Compound  Symmetry  Functional  Remark  Result
KNi₂(PO₄)₂  #148  r²SCAN  the magnetic order is undecided  site magnetic moment (max.) 1.40 μ_B; saturation magnetization 0.21 T; magnitude of the spin polarisation of the Fermi-level density of states 76 %; lowest energy among non-FM spin configurations, referenced to FM 0.0 meV per magnetic atom
Cr₂Ta₄O₁₃  #12  GGA-PBE  -  site magnetic moment (max.) 2.32 μ_B; saturation magnetization 0.24 T; lowest energy among non-FM spin configurations, referenced to FM 0.0 meV per magnetic atom
MnCuP  P-62m  r²SCAN  -  site magnetic moment (max.) 3.97 μ_B; magnitude of the spin polarisation of the Fermi-level density of states 28 %
Ti₂Cu₃  #129  r²SCAN  -  site magnetic moment (max.) 0.42 μ_B; saturation magnetization 0.00 T; magnitude of the spin polarisation of the Fermi-level density of states 0.0 %; lowest energy among non-FM spin configurations, referenced to FM -7 meV per magnetic atom